Calculated properties

1. Y₂PaMoO₈ (Cmmm): HSE06 magnitude of the largest Mo magnetic moment within atomic spheres 0.50 Bohr magnetons
2. Cs₃Ce₂SnS₆ (C2/m): HSE06 magnitude of the largest Ce magnetic moment within atomic spheres 0.99 Bohr magnetons, magnitude of the largest Sn magnetic moment within atomic spheres 0.18 Bohr magnetons, magnitude of the largest S magnetic moment within atomic spheres 0.10 Bohr magnetons
3. NaCuScCl₆ (C2): HSE06 magnitude of the largest Cu magnetic moment within atomic spheres 0.68 Bohr magnetons
4. SrAgBr6 (P-1): HSE06 magnitude of the largest Ag magnetic moment within atomic spheres 0.31 Bohr magnetons, magnitude of the largest Br magnetic moment within atomic spheres 0.12 Bohr magnetons